DFT results

Formula, Symmetry, Functional, Orbital moment of the most magnetic atom in r2SCAN [μB]
Fe₃Pd₅ intermetallic, Cmmm, r²SCAN with spin-orbit coupling in second variation, 0.055